Simulation summary

SrPt₂Sn₄ (Pnma)
functional: r2SCAN
unit cell volume: 641.8 Å³
number of atoms in the cell: 28

Ta3WS8 (Imm2)
functional: PBE+D3(BJ)
unit cell volume (24 atoms): 434.8 Å³

ScZnIn2 (P4/mmm)
functional: MACE-MPA-0 (machine-learned potential)
unit cell volume: 83.52 Å³
number of atoms in the cell: 4
volume per atom: 20.88 Å³

ScCuGe (R3m)
functional: r2SCAN
unit cell volume (hexagonal axes, Z = 15): 743.4 Å³